Calculated properties

Crystal  Space group  Case  Theory  Lowest optical phonon at the zone centre (negative if imaginary) [cm⁻¹]
ordered InP0.75As0.25  R-3m, no. 166  -  HSE  49.54
Pb4CdS3Se2  I4mm, no. 107  (110)-plane biaxial strain: +1.5%  GGA-PBEsol  -37.83